Calculated properties

## Au3In [I4/mmm]
BEEF-vdW results
unit-cell volume (8 atoms): 157.3 Å³
volume per atom: 19.66 Å³